{"formula": "ZnInAlO4", "sg": "Cmcm", "case": "holes", "xc": "r2SCAN + SOC", "S at carrier concentration 1e+18 cm⁻³ and T = 300 K [uV/K]": 616, "S at carrier concentration 1e+19 cm⁻³ and T = 300 K [uV/K]": 418, "S at carrier concentration 1e+20 cm⁻³ and T = 300 K [uV/K]": 228, "S at carrier concentration 1e+21 cm⁻³ and T = 300 K [uV/K]": 89}
{"formula": "BaZn(SeO4)2", "sg": "R-3, rhombohedral", "case": "conduction electrons", "xc": "r2SCAN + SOC", "S at carrier concentration 1e+18 cm⁻³ and T = 300 K [uV/K]": -405, "S at carrier concentration 1e+19 cm⁻³ and T = 300 K [uV/K]": -215, "S at carrier concentration 1e+20 cm⁻³ and T = 300 K [uV/K]": -70}
{"formula": "SmTiO3Cl", "sg": "C2/m, monoclinic", "case": "conduction electrons", "xc": "r2SCAN + SOC", "remark": "The electrons are so heavy that they may hop rather than move in bands, which the calculation assumes", "S at carrier concentration 1e+18 cm⁻³ and T = 300 K [uV/K]": -734, "S at carrier concentration 1e+19 cm⁻³ and T = 300 K [uV/K]": -536, "S at carrier concentration 1e+20 cm⁻³ and T = 300 K [uV/K]": -338, "S at carrier concentration 1e+21 cm⁻³ and T = 300 K [uV/K]": -141}
{"formula": "orthorhombic SiS2", "sg": "Ibam, orthorhombic", "case": "hole carriers", "xc": "r2SCAN + SOC", "S at carrier concentration 1e+18 cm⁻³ and T = 300 K [uV/K]": 640, "S at carrier concentration 1e+19 cm⁻³ and T = 300 K [uV/K]": 443, "S at carrier concentration 1e+20 cm⁻³ and T = 300 K [uV/K]": 249, "S at carrier concentration 1e+21 cm⁻³ and T = 300 K [uV/K]": 78}
{"formula": "RbErO2", "sg": "R-3m", "case": "holes", "xc": "r2SCAN + SOC", "S at carrier concentration 1e+18 cm⁻³ and T = 300 K [uV/K]": 722, "S at carrier concentration 1e+19 cm⁻³ and T = 300 K [uV/K]": 525, "S at carrier concentration 1e+20 cm⁻³ and T = 300 K [uV/K]": 337, "S at carrier concentration 1e+21 cm⁻³ and T = 300 K [uV/K]": 173}
{"formula": "SnBrCl", "sg": "Pnma, orthorhombic", "case": "conduction electrons", "xc": "HSE06 + SOC", "S at carrier concentration 1e+18 cm⁻³ and T = 300 K [uV/K]": -554, "S at carrier concentration 1e+19 cm⁻³ and T = 300 K [uV/K]": -357, "S at carrier concentration 1e+20 cm⁻³ and T = 300 K [uV/K]": -168, "S at carrier concentration 1e+21 cm⁻³ and T = 300 K [uV/K]": -30}
{"formula": "Hg2SnSiP4", "sg": "I-4, tetragonal", "case": "conduction electrons", "xc": "r2SCAN + SOC", "remark": "The undoped crystal's own electrons and holes change the coefficient by 10 μV/K or more up to 10¹⁸ per cm³ at 900 K, and the second set's often at heavier doping and lower temperature too. Those values hang on the gap, and on giving electrons and holes the same relaxation time. r2SCAN usually makes a gap too narrow. HSE06 gives these bands a gap of 1.17 eV", "S at carrier concentration 1e+18 cm⁻³ and T = 300 K [uV/K]": -173, "S at carrier concentration 1e+19 cm⁻³ and T = 300 K [uV/K]": -56, "S at carrier concentration 1e+20 cm⁻³ and T = 300 K [uV/K]": -51}
{"formula": "AgScV2O7", "sg": "C2, monoclinic", "case": "conduction electrons", "xc": "r2SCAN + SOC", "S at carrier concentration 1e+18 cm⁻³ and T = 300 K [uV/K]": -693, "S at carrier concentration 1e+19 cm⁻³ and T = 300 K [uV/K]": -495, "S at carrier concentration 1e+20 cm⁻³ and T = 300 K [uV/K]": -300, "S at carrier concentration 1e+21 cm⁻³ and T = 300 K [uV/K]": -129}
{"formula": "Ag3BiCd2O6", "sg": "C2/m, monoclinic", "case": "hole carriers", "xc": "HSE06 + SOC", "S at carrier concentration 1e+18 cm⁻³ and T = 300 K [uV/K]": 726, "S at carrier concentration 1e+19 cm⁻³ and T = 300 K [uV/K]": 528, "S at carrier concentration 1e+20 cm⁻³ and T = 300 K [uV/K]": 330, "S at carrier concentration 1e+21 cm⁻³ and T = 300 K [uV/K]": 136}
{"formula": "CsLuCdTe3", "sg": "Cmcm, orthorhombic", "case": "conduction electrons", "xc": "r2SCAN + SOC", "S at carrier concentration 1e+18 cm⁻³ and T = 300 K [uV/K]": -484, "S at carrier concentration 1e+19 cm⁻³ and T = 300 K [uV/K]": -291, "S at carrier concentration 1e+20 cm⁻³ and T = 300 K [uV/K]": -121, "S at carrier concentration 1e+21 cm⁻³ and T = 300 K [uV/K]": -30}
{"formula": "Y4TiO4Se4", "sg": "C2/m, monoclinic", "case": "conduction electrons", "xc": "r2SCAN + SOC", "remark": "The undoped crystal's own electrons and holes change the coefficient by 10 μV/K or more up to 10¹⁸ per cm³ at 600 K and up to 10¹⁹ at 900 K, and the second set's often at heavier doping and lower temperature too. Those values hang on the gap, and on giving electrons and holes the same relaxation time. r2SCAN usually makes a gap too narrow. HSE06 gives these bands a gap of 1.18 eV", "S at carrier concentration 1e+18 cm⁻³ and T = 300 K [uV/K]": -555, "S at carrier concentration 1e+19 cm⁻³ and T = 300 K [uV/K]": -359, "S at carrier concentration 1e+20 cm⁻³ and T = 300 K [uV/K]": -177, "S at carrier concentration 1e+21 cm⁻³ and T = 300 K [uV/K]": -9}
{"formula": "YScO2Te", "sg": "P21/m", "case": "electrons", "xc": "HSE06 + SOC", "S at carrier concentration 1e+18 cm⁻³ and T = 300 K [uV/K]": -501, "S at carrier concentration 1e+19 cm⁻³ and T = 300 K [uV/K]": -305, "S at carrier concentration 1e+20 cm⁻³ and T = 300 K [uV/K]": -130, "S at carrier concentration 1e+21 cm⁻³ and T = 300 K [uV/K]": -39}
{"formula": "TiRhAs", "sg": "F-43m, cubic", "case": "hole carriers", "xc": "r2SCAN + SOC", "remark": "The undoped crystal's own electrons and holes change the coefficient by 10 μV/K or more up to 10¹⁸ per cm³ at 900 K, and the second set's often at heavier doping and lower temperature too. Those values hang on the gap, and on giving electrons and holes the same relaxation time. r2SCAN usually makes a gap too narrow. HSE06 gives these bands a gap of 1.59 eV", "S at carrier concentration 1e+18 cm⁻³ and T = 300 K [uV/K]": 561, "S at carrier concentration 1e+19 cm⁻³ and T = 300 K [uV/K]": 365, "S at carrier concentration 1e+20 cm⁻³ and T = 300 K [uV/K]": 187, "S at carrier concentration 1e+21 cm⁻³ and T = 300 K [uV/K]": 72}
{"formula": "Cs2KSmCl6", "sg": "Fm-3m, cubic", "case": "hole carriers", "xc": "HSE06 hybrid DFT", "S at carrier concentration 1e+18 cm⁻³ and T = 300 K [uV/K]": 756, "S at carrier concentration 1e+19 cm⁻³ and T = 300 K [uV/K]": 557, "S at carrier concentration 1e+20 cm⁻³ and T = 300 K [uV/K]": 359, "S at carrier concentration 1e+21 cm⁻³ and T = 300 K [uV/K]": 158}
{"formula": "SiAsSe3", "sg": "R-3, rhombohedral", "case": "hole carriers", "xc": "r2SCAN + SOC", "S at carrier concentration 1e+18 cm⁻³ and T = 300 K [uV/K]": 511, "S at carrier concentration 1e+19 cm⁻³ and T = 300 K [uV/K]": 313, "S at carrier concentration 1e+20 cm⁻³ and T = 300 K [uV/K]": 124, "S at carrier concentration 1e+21 cm⁻³ and T = 300 K [uV/K]": 26}
{"formula": "TaSbO5", "sg": "C2/c, monoclinic", "case": "hole carriers", "xc": "r2SCAN + SOC", "S at carrier concentration 1e+18 cm⁻³ and T = 300 K [uV/K]": 585, "S at carrier concentration 1e+19 cm⁻³ and T = 300 K [uV/K]": 387, "S at carrier concentration 1e+20 cm⁻³ and T = 300 K [uV/K]": 199, "S at carrier concentration 1e+21 cm⁻³ and T = 300 K [uV/K]": 67}
{"formula": "beta-PbO", "case": "conduction electrons", "xc": "HSE06 + SOC", "S at carrier concentration 1e+18 cm⁻³ and T = 300 K [uV/K]": -484, "S at carrier concentration 1e+19 cm⁻³ and T = 300 K [uV/K]": -288, "S at carrier concentration 1e+20 cm⁻³ and T = 300 K [uV/K]": -118, "S at carrier concentration 1e+21 cm⁻³ and T = 300 K [uV/K]": -24}
{"formula": "BaZnBi2", "sg": "I4/mmm, tetragonal", "case": "hole carriers", "xc": "r2SCAN + SOC", "remark": "The undoped crystal's own electrons and holes change the coefficient by 10 μV/K or more up to 10²⁰ per cm³ at 300 K, up to 10²¹ at 600 K and up to 10²¹ at 900 K, and the second set's often at heavier doping and lower temperature too. Those values, of which some even have their sign reversed, hang on the overlap, and on giving electrons and holes the same relaxation time. r2SCAN can close a real gap. HSE06 gives these bands no gap", "S at carrier concentration 1e+18 cm⁻³ and T = 300 K [uV/K]": 32, "S at carrier concentration 1e+19 cm⁻³ and T = 300 K [uV/K]": 33, "S at carrier concentration 1e+20 cm⁻³ and T = 300 K [uV/K]": 40, "S at carrier concentration 1e+21 cm⁻³ and T = 300 K [uV/K]": 25}
{"formula": "RhSnS", "sg": "P2_1/c, monoclinic", "case": "hole carriers", "xc": "HSE06 + SOC", "S at carrier concentration 1e+18 cm⁻³ and T = 300 K [uV/K]": 489, "S at carrier concentration 1e+19 cm⁻³ and T = 300 K [uV/K]": 295, "S at carrier concentration 1e+20 cm⁻³ and T = 300 K [uV/K]": 131, "S at carrier concentration 1e+21 cm⁻³ and T = 300 K [uV/K]": 39}
{"formula": "Ca4P2Te", "sg": "I-42d, tetragonal", "case": "hole carriers", "xc": "r2SCAN + SOC", "S at carrier concentration 1e+18 cm⁻³ and T = 300 K [uV/K]": 446, "S at carrier concentration 1e+19 cm⁻³ and T = 300 K [uV/K]": 255, "S at carrier concentration 1e+20 cm⁻³ and T = 300 K [uV/K]": 100, "S at carrier concentration 1e+21 cm⁻³ and T = 300 K [uV/K]": 38}
{"formula": "Hf3O3N2", "sg": "Cmc2_1, orthorhombic", "case": "conduction electrons", "xc": "HSE06 + SOC", "S at carrier concentration 1e+18 cm⁻³ and T = 300 K [uV/K]": -637, "S at carrier concentration 1e+19 cm⁻³ and T = 300 K [uV/K]": -439, "S at carrier concentration 1e+20 cm⁻³ and T = 300 K [uV/K]": -249, "S at carrier concentration 1e+21 cm⁻³ and T = 300 K [uV/K]": -93}
{"formula": "P4ON6", "sg": "Pnnm, orthorhombic", "case": "hole carriers", "xc": "r2SCAN + SOC", "S at carrier concentration 1e+18 cm⁻³ and T = 300 K [uV/K]": 755, "S at carrier concentration 1e+19 cm⁻³ and T = 300 K [uV/K]": 557, "S at carrier concentration 1e+20 cm⁻³ and T = 300 K [uV/K]": 359, "S at carrier concentration 1e+21 cm⁻³ and T = 300 K [uV/K]": 168}
{"formula": "rock-salt GaN", "sg": "Fm-3m", "case": "holes", "xc": "r2SCAN + SOC", "remark": "The undoped crystal's own electrons and holes change the coefficient by 10 μV/K or more up to 10¹⁸ per cm³ at 900 K, and the second set's often at heavier doping and lower temperature too. Those values hang on the gap, and on giving electrons and holes the same relaxation time. r2SCAN usually makes a gap too narrow. HSE06 gives these bands a gap of 1.90 eV", "S at carrier concentration 1e+18 cm⁻³ and T = 300 K [uV/K]": 724, "S at carrier concentration 1e+19 cm⁻³ and T = 300 K [uV/K]": 526, "S at carrier concentration 1e+20 cm⁻³ and T = 300 K [uV/K]": 329, "S at carrier concentration 1e+21 cm⁻³ and T = 300 K [uV/K]": 150}
{"formula": "palmierite-type Ba3V2O8", "case": "hole carriers", "xc": "r2SCAN + SOC", "S at carrier concentration 1e+18 cm⁻³ and T = 300 K [uV/K]": 704, "S at carrier concentration 1e+19 cm⁻³ and T = 300 K [uV/K]": 506, "S at carrier concentration 1e+20 cm⁻³ and T = 300 K [uV/K]": 313, "S at carrier concentration 1e+21 cm⁻³ and T = 300 K [uV/K]": 146}
{"formula": "Zn2GaO2N", "sg": "Cmc2_1, orthorhombic", "case": "hole carriers", "xc": "HSE06 + SOC", "S at carrier concentration 1e+18 cm⁻³ and T = 300 K [uV/K]": 626, "S at carrier concentration 1e+19 cm⁻³ and T = 300 K [uV/K]": 428, "S at carrier concentration 1e+20 cm⁻³ and T = 300 K [uV/K]": 236, "S at carrier concentration 1e+21 cm⁻³ and T = 300 K [uV/K]": 90}
{"formula": "AlTa3(PO4)6", "sg": "R3", "case": "holes", "xc": "r2SCAN + SOC", "remark": "The holes are so heavy that they may hop rather than move in bands, which the calculation assumes", "S at carrier concentration 1e+18 cm⁻³ and T = 300 K [uV/K]": 712, "S at carrier concentration 1e+19 cm⁻³ and T = 300 K [uV/K]": 514, "S at carrier concentration 1e+20 cm⁻³ and T = 300 K [uV/K]": 320, "S at carrier concentration 1e+21 cm⁻³ and T = 300 K [uV/K]": 147}
{"formula": "Cu3AsO4", "sg": "I-42m, tetragonal", "case": "hole carriers", "xc": "r2SCAN + SOC", "remark": "The undoped crystal's own electrons and holes change the coefficient by 10 μV/K or more up to 10²¹ per cm³ at 300 K, up to 10²¹ at 600 K and up to 10²¹ at 900 K, and the second set's often at heavier doping and lower temperature too. Those values, of which some even have their sign reversed, hang on the overlap, and on giving electrons and holes the same relaxation time. r2SCAN can close a real gap. HSE06 gives these bands a gap of 0.39 eV", "S at carrier concentration 1e+18 cm⁻³ and T = 300 K [uV/K]": -17, "S at carrier concentration 1e+19 cm⁻³ and T = 300 K [uV/K]": -16, "S at carrier concentration 1e+20 cm⁻³ and T = 300 K [uV/K]": -13, "S at carrier concentration 1e+21 cm⁻³ and T = 300 K [uV/K]": 15}
{"formula": "Cu3SbSe4", "sg": "I-42m, tetragonal", "case": "hole carriers", "xc": "r2SCAN + SOC", "remark": "The undoped crystal's own electrons and holes change the coefficient by 10 μV/K or more up to 10²¹ per cm³ at 300 K, up to 10²¹ at 600 K and up to 10²¹ at 900 K, and the second set's often at heavier doping and lower temperature too. Those values hang on the overlap, and on giving electrons and holes the same relaxation time. r2SCAN can close a real gap. HSE06 gives these bands no gap", "S at carrier concentration 1e+18 cm⁻³ and T = 300 K [uV/K]": 22, "S at carrier concentration 1e+19 cm⁻³ and T = 300 K [uV/K]": 22, "S at carrier concentration 1e+20 cm⁻³ and T = 300 K [uV/K]": 22, "S at carrier concentration 1e+21 cm⁻³ and T = 300 K [uV/K]": 23}
{"formula": "KSn2Cl5", "sg": "I4/mcm, tetragonal", "case": "hole carriers", "xc": "r2SCAN + SOC", "S at carrier concentration 1e+18 cm⁻³ and T = 300 K [uV/K]": 652, "S at carrier concentration 1e+19 cm⁻³ and T = 300 K [uV/K]": 454, "S at carrier concentration 1e+20 cm⁻³ and T = 300 K [uV/K]": 257, "S at carrier concentration 1e+21 cm⁻³ and T = 300 K [uV/K]": 76}
{"formula": "PtS4F", "sg": "P-1, triclinic", "case": "hole carriers", "xc": "r2SCAN + SOC", "S at carrier concentration 1e+18 cm⁻³ and T = 300 K [uV/K]": 559, "S at carrier concentration 1e+19 cm⁻³ and T = 300 K [uV/K]": 363, "S at carrier concentration 1e+20 cm⁻³ and T = 300 K [uV/K]": 191, "S at carrier concentration 1e+21 cm⁻³ and T = 300 K [uV/K]": 75}
{"formula": "LiZnPO4·H2O", "sg": "Pna21", "case": "electrons", "xc": "HSE06 + SOC", "S at carrier concentration 1e+18 cm⁻³ and T = 300 K [uV/K]": -412, "S at carrier concentration 1e+19 cm⁻³ and T = 300 K [uV/K]": -220, "S at carrier concentration 1e+20 cm⁻³ and T = 300 K [uV/K]": -72}
{"formula": "orthorhombic TiNiSi", "sg": "Pnma, orthorhombic", "case": "conduction electrons", "xc": "HSE06 + SOC", "S at carrier concentration 1e+18 cm⁻³ and T = 300 K [uV/K]": -18, "S at carrier concentration 1e+19 cm⁻³ and T = 300 K [uV/K]": -19, "S at carrier concentration 1e+20 cm⁻³ and T = 300 K [uV/K]": -27, "S at carrier concentration 1e+21 cm⁻³ and T = 300 K [uV/K]": -23}